Calculated properties

## PdCd6 (Cmcm), temperature: 300
self-consistent phonons (a learned potential corrected by r²SCAN, on DFT's structure as the potential relaxed it when warm) results
vibrational entropy at 300 K from SCPH with an r2SCAN-corrected machine-learning potential: 338.8 J/(mol K)
anharmonicity measure σ^A at 300 K without zero-point motion (SCPH, r2SCAN-corrected potential): 0.35

## amorphous Sn–Ga–In–O (20.8 at.% Sn, 12.5 at.% Ga, 2.5 at.% In and 64.2 at.% O)
r²SCAN+rVV10 results
remark: a learned potential made the glass
vibrational entropy at 300 K: 2.33 k_B per atom
zero-point energy: 69.4 meV atom⁻¹

## monoclinic PbCr4S8 (C2/m)
r2SCAN results
energy above the convex hull: 45 meV atom⁻¹
crystal binding energy relative to isolated atoms: 3.97 eV atom⁻¹
density of states at the Fermi level: 0.26 per eV per atom
unrenormalised electronic heat capacity coefficient: 7.9 mJ/(mol K²)
ρ: 3.97 g/cm³
E_form (SOC): -0.841 eV atom⁻¹

## tetragonal yttrium oxytelluride (Y2O2Te) (I4/mmm)
PBEsol results
frequency of the lowest Γ-point optical mode (negative values denote imaginary frequencies): 72.35 cm-1
direction-averaged CLTE at 300 K: 12.24 ×10⁻⁶ K⁻¹
linear thermal expansion coefficient perpendicular to the c axis at 300 K: 11.46 ×10⁻⁶ K⁻¹
c-axis coefficient of thermal expansion (CTE) at 300 K: 13.78 ×10⁻⁶ K⁻¹
macroscopic Grüneisen parameter at 300 K: 1.641
isobaric heat capacity C_p at T = 300 K: 108.35 J/(mol K)